DFT results

## Al8Ca3Pt3 (space group C2/m)
r2SCAN results
unscreened plasma frequency: 3.52 eV
√⟨v_F²⟩: 5.68 ×10⁵ m/s
resistivity–mean free path product (ρλ): 24.5 ×10⁻¹⁶ Ω m²
plasma frequency along the direction where it is lowest: 2.23 eV
largest principal plasma frequency: 4.72 eV
ρ × λ (best axis): 13.7 ×10⁻¹⁶ Ω m²

## HfAgAu4 (space group C2/m)
r2SCAN results
unscreened plasma frequency: 5.17 eV
√⟨v_F²⟩: 6.24 ×10⁵ m/s
resistivity–mean free path product (ρλ): 12.7 ×10⁻¹⁶ Ω m²
plasma frequency along the direction where it is lowest: 4.72 eV
largest principal plasma frequency: 5.85 eV
ρ × λ (best axis): 10.2 ×10⁻¹⁶ Ω m²

## AgCuLa2 (space group Amm2)
r2SCAN results
unscreened plasma frequency: 3.44 eV
√⟨v_F²⟩: 3.82 ×10⁵ m/s
resistivity–mean free path product (ρλ): 17.1 ×10⁻¹⁶ Ω m²
plasma frequency along the direction where it is lowest: 3.14 eV
largest principal plasma frequency: 3.71 eV
ρ × λ (best axis): 15.5 ×10⁻¹⁶ Ω m²

## AgCuMgZn (space group F-43m)
r2SCAN results
unscreened plasma frequency: 8.92 eV
√⟨v_F²⟩: 13.4 ×10⁵ m/s
resistivity–mean free path product (ρλ): 8.37 ×10⁻¹⁶ Ω m²

## AuMgPd (space group Cm)
r2SCAN results
unscreened plasma frequency: 6.14 eV
√⟨v_F²⟩: 10.0 ×10⁵ m/s
resistivity–mean free path product (ρλ): 13.6 ×10⁻¹⁶ Ω m²
plasma frequency along the direction where it is lowest: 4.60 eV
largest principal plasma frequency: 7.57 eV
ρ × λ (best axis): 9.36 ×10⁻¹⁶ Ω m²

## LaRh2Zn2 (space group I4/mmm)
r2SCAN results
unscreened plasma frequency: 4.09 eV
√⟨v_F²⟩: 5.73 ×10⁵ m/s
resistivity–mean free path product (ρλ): 17.7 ×10⁻¹⁶ Ω m²
plasma frequency along the direction where it is lowest: 3.64 eV
largest principal plasma frequency: 4.87 eV
ρ × λ (best axis): 13.2 ×10⁻¹⁶ Ω m²

## CoLa2Sn4 (space group Amm2)
r2SCAN results
unscreened plasma frequency: 2.06 eV
√⟨v_F²⟩: 3.30 ×10⁵ m/s
resistivity–mean free path product (ρλ): 41.4 ×10⁻¹⁶ Ω m²
plasma frequency along the direction where it is lowest: 1.31 eV
largest principal plasma frequency: 2.95 eV
ρ × λ (best axis): 21.6 ×10⁻¹⁶ Ω m²

## GaIrPtSc (space group Pmmm)
r2SCAN results
unscreened plasma frequency: 5.67 eV
√⟨v_F²⟩: 6.85 ×10⁵ m/s
resistivity–mean free path product (ρλ): 11.2 ×10⁻¹⁶ Ω m²
plasma frequency along the direction where it is lowest: 4.29 eV
largest principal plasma frequency: 7.72 eV
ρ × λ (best axis): 6.41 ×10⁻¹⁶ Ω m²

## La3Mg2Pd4 (space group C2/m)
r2SCAN results
unscreened plasma frequency: 2.91 eV
√⟨v_F²⟩: 3.44 ×10⁵ m/s
resistivity–mean free path product (ρλ): 21.8 ×10⁻¹⁶ Ω m²
plasma frequency along the direction where it is lowest: 2.36 eV
largest principal plasma frequency: 3.28 eV
ρ × λ (best axis): 18.7 ×10⁻¹⁶ Ω m²

## GaMnZn6 (space group Amm2)
r2SCAN results
unscreened plasma frequency: 4.69 eV
√⟨v_F²⟩: 6.24 ×10⁵ m/s
resistivity–mean free path product (ρλ): 15.3 ×10⁻¹⁶ Ω m²
plasma frequency along the direction where it is lowest: 4.25 eV
largest principal plasma frequency: 5.02 eV
ρ × λ (best axis): 13.8 ×10⁻¹⁶ Ω m²

## AgGe4Te5 (space group I4/mmm)
r2SCAN+rVV10 results
unscreened plasma frequency: 3.83 eV
√⟨v_F²⟩: 6.84 ×10⁵ m/s
resistivity–mean free path product (ρλ): 23.9 ×10⁻¹⁶ Ω m²
plasma frequency along the direction where it is lowest: 3.74 eV
largest principal plasma frequency: 4.02 eV
ρ × λ (best axis): 21.9 ×10⁻¹⁶ Ω m²

## Ge4Sr3Zn4 (space group Immm)
r2SCAN results
unscreened plasma frequency: 3.00 eV
√⟨v_F²⟩: 5.58 ×10⁵ m/s
resistivity–mean free path product (ρλ): 32.9 ×10⁻¹⁶ Ω m²
plasma frequency along the direction where it is lowest: 1.21 eV
largest principal plasma frequency: 3.66 eV
ρ × λ (best axis): 22.3 ×10⁻¹⁶ Ω m²

## Au4Fr3 (space group Cmcm)
r2SCAN results
unscreened plasma frequency: 2.91 eV
√⟨v_F²⟩: 7.84 ×10⁵ m/s
resistivity–mean free path product (ρλ): 47.0 ×10⁻¹⁶ Ω m²
plasma frequency along the direction where it is lowest: 1.37 eV
largest principal plasma frequency: 4.27 eV
ρ × λ (best axis): 23.4 ×10⁻¹⁶ Ω m²

## AlGaMg2 (space group P4/mmm)
r2SCAN results
unscreened plasma frequency: 9.20 eV
√⟨v_F²⟩: 13.0 ×10⁵ m/s
resistivity–mean free path product (ρλ): 7.81 ×10⁻¹⁶ Ω m²
plasma frequency along the direction where it is lowest: 8.57 eV
largest principal plasma frequency: 9.49 eV
ρ × λ (best axis): 7.37 ×10⁻¹⁶ Ω m²

## PdRhTi (space group P63/mmc)
r2SCAN results
unscreened plasma frequency: 3.98 eV
√⟨v_F²⟩: 3.20 ×10⁵ m/s
resistivity–mean free path product (ρλ): 10.7 ×10⁻¹⁶ Ω m²
plasma frequency along the direction where it is lowest: 3.97 eV
largest principal plasma frequency: 3.98 eV
ρ × λ (best axis): 8.71 ×10⁻¹⁶ Ω m²

## Ce4ThO9 (space group I-4)
r2SCAN+U results
unscreened plasma frequency: 0.21 eV
√⟨v_F²⟩: 0.12 ×10⁵ m/s
resistivity–mean free path product (ρλ): 151 ×10⁻¹⁶ Ω m²
plasma frequency along the direction where it is lowest: 0.19 eV
largest principal plasma frequency: 0.22 eV
ρ × λ (best axis): 146 ×10⁻¹⁶ Ω m²

## Sr2Zn3In5 (space group P-4m2)
r2SCAN results
unscreened plasma frequency: 4.85 eV
√⟨v_F²⟩: 8.33 ×10⁵ m/s
resistivity–mean free path product (ρλ): 18.1 ×10⁻¹⁶ Ω m²
plasma frequency along the direction where it is lowest: 4.00 eV
largest principal plasma frequency: 5.22 eV
ρ × λ (best axis): 15.7 ×10⁻¹⁶ Ω m²

## La4IrPt2 (space group C2/m)
r2SCAN results
unscreened plasma frequency: 3.08 eV
√⟨v_F²⟩: 4.21 ×10⁵ m/s
resistivity–mean free path product (ρλ): 22.4 ×10⁻¹⁶ Ω m²
plasma frequency along the direction where it is lowest: 2.74 eV
largest principal plasma frequency: 3.33 eV
ρ × λ (best axis): 19.1 ×10⁻¹⁶ Ω m²

## Ag2CrF6 (space group P-1)
r2SCAN+U results
unscreened plasma frequency: 0.22 eV
√⟨v_F²⟩: 0.76 ×10⁵ m/s
resistivity–mean free path product (ρλ): 870 ×10⁻¹⁶ Ω m²
plasma frequency along the direction where it is lowest: 0.12 eV
largest principal plasma frequency: 0.31 eV
ρ × λ (best axis): 466 ×10⁻¹⁶ Ω m²

## AgGa3La2 (space group P3m1)
r2SCAN results
unscreened plasma frequency: 1.59 eV
√⟨v_F²⟩: 3.54 ×10⁵ m/s
resistivity–mean free path product (ρλ): 74.6 ×10⁻¹⁶ Ω m²
plasma frequency along the direction where it is lowest: 1.22 eV
largest principal plasma frequency: 1.75 eV
ρ × λ (best axis): 63.3 ×10⁻¹⁶ Ω m²

## C2CeNi (space group Amm2)
r2SCAN results
unscreened plasma frequency: 1.80 eV
√⟨v_F²⟩: 1.92 ×10⁵ m/s
resistivity–mean free path product (ρλ): 31.6 ×10⁻¹⁶ Ω m²
plasma frequency along the direction where it is lowest: 1.62 eV
largest principal plasma frequency: 2.00 eV
ρ × λ (best axis): 26.9 ×10⁻¹⁶ Ω m²

## CHfZr (space group C2/m)
r2SCAN results
unscreened plasma frequency: 3.40 eV
√⟨v_F²⟩: 3.48 ×10⁵ m/s
resistivity–mean free path product (ρλ): 16.6 ×10⁻¹⁶ Ω m²
plasma frequency along the direction where it is lowest: 2.46 eV
largest principal plasma frequency: 4.07 eV
ρ × λ (best axis): 12.2 ×10⁻¹⁶ Ω m²

## Mg3Ni8Y (space group R3m)
r2SCAN results
unscreened plasma frequency: 3.33 eV
√⟨v_F²⟩: 2.36 ×10⁵ m/s
resistivity–mean free path product (ρλ): 11.2 ×10⁻¹⁶ Ω m²
plasma frequency along the direction where it is lowest: 3.02 eV
largest principal plasma frequency: 3.48 eV
ρ × λ (best axis): 10.7 ×10⁻¹⁶ Ω m²

## Y6Sc2Zn (space group P42/mnm)
r2SCAN results
unscreened plasma frequency: 1.57 eV
√⟨v_F²⟩: 1.55 ×10⁵ m/s
resistivity–mean free path product (ρλ): 32.7 ×10⁻¹⁶ Ω m²
plasma frequency along the direction where it is lowest: 1.18 eV
largest principal plasma frequency: 2.14 eV
ρ × λ (best axis): 18.9 ×10⁻¹⁶ Ω m²